{"formula": "ZrMn3CoCu", "sg": "R3m", "xc": "r²SCAN", "remark": "doubtful: it relaxed to a cell whose proportions differ from the given one's by over 8%; another spin order may be lower", "magnetic moment [μB per formula unit]": 10.55}